{"formula": "WAlC2", "sg": "P3m1", "xc": "PET-MAD-S 1.6 (machine-learned potential)", "unit-cell volume (Z = 1) [Å³]": 50.15}
{"formula": "Cd₂Mg₂S₃Se", "sg": "Pmm2", "xc": "AM05", "unit cell volume [Å³]": 197.8, "number of formula units Z": 1, "volume per atom [Å³]": 24.73}
{"formula": "Cs₂PtSb₂", "sg": "Cmcm", "xc": "r2SCAN+rVV10", "unit cell volume (20 atoms) [Å³]": 767.2}
{"formula": "C14 ScOs₂", "xc": "vdW-DF-cx", "cell volume V (12 atoms) [Å³]": 196.2}
{"formula": "SnVO₄", "sg": "P-42₁m", "xc": "r2SCAN+U", "unit-cell volume [Å³]": 131.0, "number of atoms in the cell": 12, "volume per atom [Å³]": 10.92}
{"formula": "TiGeN2O", "sg": "Cc", "xc": "DFT (PBEsol)", "unit cell volume (20 atoms) [Å³]": 308.2}
{"formula": "SnGe₂Se₃", "sg": "Cm", "xc": "DFT (PBE)", "cell volume V (Z = 2) [Å³]": 305.3, "volume per atom [Å³]": 25.44}
{"formula": "GaTi₇N₈", "sg": "Fm-3m", "xc": "DFT (r2SCAN)", "unit cell volume [Å³]": 608.0, "number of formula units Z": 4}
{"formula": "Mg2Ge3S3Se2", "sg": "R-3m", "xc": "SOGGA", "unit cell volume (hexagonal axes) [Å³]": 582.4, "number of atoms in the cell": 30}
{"formula": "Ca₂Ni₃", "sg": "P-3m1", "xc": "DFT (r2SCAN)", "cell volume [Å³]": 111.1, "number of formula units Z": 1}
{"formula": "cubic perovskite YAlO₃", "sg": "Pm-3m", "xc": "SevenNet-0+D3(BJ) (machine-learned potential)", "conventional cell volume [Å³]": 50.28, "number of atoms in the cell": 5}
{"formula": "InGa3Al2As2Sb4", "sg": "Cm", "xc": "DFT (PBE)", "unit cell volume [Å³]": 693.5, "number of atoms in the cell": 24}
{"formula": "Mo5Cr3", "sg": "Cmmm", "xc": "DFT (PBEsol)", "unit cell volume (16 atoms) [Å³]": 221.7}
{"formula": "Rh2CoSb", "sg": "I4/mmm", "xc": "DFT (r2SCAN)", "unit cell volume [Å³]": 116.5, "number of formula units Z": 2}
{"formula": "KI", "sg": "Cmcm", "xc": "DFT (r2SCAN)", "cell volume V [Å³]": 336.6, "number of atoms in the cell": 8}
{"formula": "NiTi₂", "sg": "Fm-3m", "xc": "PET-OMat-S (machine-learned potential)", "unit-cell volume (12 atoms) [Å³]": 199.7}